Q: What does r2SCAN+SOC give for the neutral V_{Bi} defect in Ga2SbBi (R3m) (28 atoms per supercell)?
A: The density of electronic states g(E) within roughly 0.4 eV on either side of the Fermi level is 0.204 states/eV per atom.

Task: estimate the DFT-PBEsol result for ordered Hf0.75Ti0.25N (Pm-3m).
Answer: density of electronic states g(E) within roughly 0.4 eV on either side of the Fermi level 0.364 states/eV per atom, Hill-averaged shear modulus GH 177.2 GPa, isotropic Young's modulus in the Voigt–Reuss–Hill (VRH) scheme 442.0 GPa, largest normal-mode wavenumber at the simulation cell's Brillouin-zone center 549.4 cm⁻¹, ΔH_mix relative to TiN (Fm-3m) and HfN (Fm-3m) 17.43 meV/atom and Poisson's ratio (Hill) 0.247

Q: What does DFT-r2SCAN give for NaPdPb intermetallic (Fmmm)?
A: The density of electronic states g(E) within roughly 0.4 eV on either side of the Fermi level is 0.372 states/eV per atom.

Task: estimate the AM05 result for the neutral V_{In} defect in sodium lithium indium antimonide (Na2Li4InSb) (R-3m) (32 atoms per supercell).
Answer: density of electronic states g(E) within roughly 0.4 eV on either side of the Fermi level 0.283 states/eV per atom

Q: What does DFT-PBEsol give for Ru4TiAl3 intermetallic (Im-3m)?
A: The density of electronic states g(E) within roughly 0.4 eV on either side of the Fermi level is 0.628 states/eV per atom, the Hill-averaged shear modulus GH is 108.0 GPa, the isotropic Young's modulus in the Voigt–Reuss–Hill (VRH) scheme is 279.1 GPa, the largest normal-mode wavenumber at the simulation cell's Brillouin-zone center is 353.8 cm⁻¹, the ΔH_mix relative to RuAl (Pm-3m) and RuTi (Pm-3m) is -33.93 meV/atom and the Poisson's ratio (Hill) is 0.293.

Task: estimate the DFT-PBE result for Co3Cu (C2/m).
Answer: density of electronic states g(E) within roughly 0.4 eV on either side of the Fermi level 0.979 states/eV per atom, spin polarization near EF -61.69 % and maximum site-projected spin moment 1.606 Bohr magnetons

Q: What does DFT-r2SCAN give for hafnium zirconium niobium nitride (HfZrNbN3) (P3m1) (+2.4% equibiaxial strain in (10-10))?
A: The density of electronic states g(E) within roughly 0.4 eV on either side of the Fermi level is 0.387 states/eV per atom.

Q: What does DFT-PBEsol give for ZrTiC2 (P4/mmm)?
A: The density of electronic states g(E) within roughly 0.4 eV on either side of the Fermi level is 0.170 states/eV per atom, the Hill-averaged shear modulus GH is 173.4 GPa, the isotropic Young's modulus in the Voigt–Reuss–Hill (VRH) scheme is 420.1 GPa, the largest normal-mode wavenumber at the simulation cell's Brillouin-zone center is 639.8 cm⁻¹, the ΔH_mix relative to ZrC (Fm-3m) and TiC (Fm-3m) is 99.18 meV/atom and the Poisson's ratio (Hill) is 0.211.

Q: What does DFT-PBE give for PdTeSe (P21/c)?
A: The density of electronic states g(E) within roughly 0.4 eV on either side of the Fermi level is 0.565 states/eV per atom.

Q: What does BLYP give for the neutral V_{Ag} defect in Li2AgIn intermetallic (F-43m) (32 atoms per supercell)?
A: The density of electronic states g(E) within roughly 0.4 eV on either side of the Fermi level is 0.342 states/eV per atom.

Task: estimate the DFT-PBE result for AlB2-type lutetium diboride.
Answer: density of electronic states g(E) within roughly 0.4 eV on either side of the Fermi level 0.272 states/eV per atom

Task: estimate the DFT-r2SCAN result for AlB2-type ScB2 (P6/mmm).
Answer: density of electronic states g(E) within roughly 0.4 eV on either side of the Fermi level 0.267 states/eV per atom

Task: estimate the DFT (LDA) result for FeCoSb2PS (Pm) (superlattice with a 1 + 1 repeat).
Answer: density of electronic states g(E) within roughly 0.4 eV on either side of the Fermi level 0.444 states/eV per atom, spin polarization near EF -25.16 % and maximum site-projected spin moment 0.830 Bohr magnetons

Task: estimate the DFT-r2SCAN result for a neutral Cu vacancy in CuAl4 (Immm) (35-atom cell).
Answer: density of electronic states g(E) within roughly 0.4 eV on either side of the Fermi level 0.390 states/eV per atom

Task: estimate the DFT-PBEsol result for HfTiH4 (P4/mmm) (1 + 1 superlattice).
Answer: density of electronic states g(E) within roughly 0.4 eV on either side of the Fermi level 0.316 states/eV per atom

Task: estimate the DFT-PBE result for hafnium scandium nitride (HfScN2) (P4/mmm).
Answer: density of electronic states g(E) within roughly 0.4 eV on either side of the Fermi level 0.209 states/eV per atom and ΔH_mix relative to HfN (Fm-3m) and ScN (Fm-3m) -85.65 meV/atom

Task: estimate the PBEsol+SOC result for B1 niobium monocarbide.
Answer: density of electronic states g(E) within roughly 0.4 eV on either side of the Fermi level 0.361 states/eV per atom

Q: What does DFT (LDA) give for RhZn intermetallic (Pm-3m)?
A: The density of electronic states g(E) within roughly 0.4 eV on either side of the Fermi level is 0.896 states/eV per atom.

Q: What does DFT (LDA) give for LaPb3 intermetallic (Pm-3m)?
A: The density of electronic states g(E) within roughly 0.4 eV on either side of the Fermi level is 0.608 states/eV per atom.

Q: What does DFT-r2SCAN give for B2 TaMo?
A: The density of electronic states g(E) within roughly 0.4 eV on either side of the Fermi level is 0.690 states/eV per atom and the mixing energy relative to Mo and Ta in the Im-3m structure is -196.6 meV/atom.

Task: estimate the DFT-PBEsol result for CaMg2 (P6/mmm).
Answer: density of electronic states g(E) within roughly 0.4 eV on either side of the Fermi level 0.733 states/eV per atom

Q: What does DFT-PBE give for AgPb intermetallic (P4/mmm)?
A: The density of electronic states g(E) within roughly 0.4 eV on either side of the Fermi level is 0.382 states/eV per atom.

Q: What does DFT-PBEsol give for the O_{C} defect (site 3 of 3) in tantalum molybdenum carbide (Ta2Mo3C5) (P-6m2) (20% O-doped)?
A: The density of electronic states g(E) within roughly 0.4 eV on either side of the Fermi level is 0.458 states/eV per atom.

Q: What does DFT-PBE give for rock salt titanium carbide (Fm-3m)?
A: The density of electronic states g(E) within roughly 0.4 eV on either side of the Fermi level is 0.163 states/eV per atom.

Task: estimate the revTPSS result for Si3C (P-4m2).
Answer: density of electronic states g(E) within roughly 0.4 eV on either side of the Fermi level 0.159 states/eV per atom

Task: estimate the rVV10 result for W2CoIr3 intermetallic (R-3m) (remark: not the ground state).
Answer: density of electronic states g(E) within roughly 0.4 eV on either side of the Fermi level 1.205 states/eV per atom

Q: What does DFT-PBEsol give for titanium niobium hydride (TiNb3H8) (Pm-3m)?
A: The density of electronic states g(E) within roughly 0.4 eV on either side of the Fermi level is 0.336 states/eV per atom, the Hill-averaged shear modulus GH is 75.15 GPa, the isotropic Young's modulus in the Voigt–Reuss–Hill (VRH) scheme is 198.0 GPa, the largest normal-mode wavenumber at the simulation cell's Brillouin-zone center is 1384 cm⁻¹, the ΔH_mix relative to TiH2 (Fm-3m) and NbH2 (Fm-3m) is -1.836 meV/atom and the Poisson's ratio (Hill) is 0.318.

Q: What does DFT-r2SCAN give for ordered Hf2PtAl0.5Ga0.5 (Pmmm) (superlattice with a 1 + 1 repeat)?
A: The density of electronic states g(E) within roughly 0.4 eV on either side of the Fermi level is 0.747 states/eV per atom.

Q: What does DFT (LDA) give for RuIr intermetallic (P4/mmm)?
A: The density of electronic states g(E) within roughly 0.4 eV on either side of the Fermi level is 0.883 states/eV per atom and the mixing energy relative to Ir and Ru in the Fm-3m structure is -91.69 meV/atom.

Task: estimate the DFT-PBEsol result for the (010) facet of AuAl intermetallic (P21/m) (7.0 Å thick film).
Answer: density of electronic states g(E) within roughly 0.4 eV on either side of the Fermi level 0.330 states/eV per atom

Task: estimate the DFT-r2SCAN result for the neutral V_{Zr} defect in ZrSi2 (zirconium disilicide) (Cmcm) (30 atoms per supercell).
Answer: density of electronic states g(E) within roughly 0.4 eV on either side of the Fermi level 0.228 states/eV per atom

Task: estimate the DFT-PBE result for Be12Pt intermetallic (I4/mmm).
Answer: density of electronic states g(E) within roughly 0.4 eV on either side of the Fermi level 0.152 states/eV per atom